DFT results

V4W4Mo5 (space group C2/m) was studied in r2SCAN, where its permittivity at 633 nm (ε1) equals -2.0 and its permittivity at 633 nm (ε2) equals 27.